| Crystal | Symmetry | System | Theory | Remark | Result |
|---|---|---|---|---|---|
| V3TeSe5 | Cm | - | rVV10 | - | density of states within about 0.2 eV of the Fermi energy 0.564 states/eV per atom |
| Zn2La3Si | Cmmm | - | HSE | - | density of states within about 0.2 eV of the Fermi energy 0.625 states/eV per atom |
| Co2RhNi2Al5 | Amm2 | +1% biaxial strain in the (010) plane | r²SCAN | doubtful: the k-mesh, or the interpolation on it, may be too coarse | density of states within about 0.2 eV of the Fermi energy 0.518 states/eV per atom |
| PdCoSi | F-43m | - | PBEsol+SOC | - | density of states within about 0.2 eV of the Fermi energy 0.641 states/eV per atom |
| Ga2CuTi6 | P-62m | - | GGA-PBEsol | - | density of states within about 0.2 eV of the Fermi energy 1.096 states/eV per atom |
| AlBa | P-1 | - | GGA-PBEsol | - | density of states within about 0.2 eV of the Fermi energy 0.661 states/eV per atom; G_VRH 13.42 GPa; Young's modulus (Voigt–Reuss–Hill average) 34.17 GPa; Poisson's ratio (Hill) 0.273; polycrystalline P-wave velocity 3.268 km/s; isotropic aggregate VS 1.825 km/s |
| Al5P3BiSb | R3m | - | LDA | - | density of states within about 0.2 eV of the Fermi energy 0.071 states/eV per atom |
| FeVTa2 | P4/mmm | - | LDA | - | density of states within about 0.2 eV of the Fermi energy 0.722 states/eV per atom; Fermi velocity averaged over the Fermi surface 3.464 10⁵ m/s; maximum spin magnetic moment on a single atom 0.001 Bohr magnetons |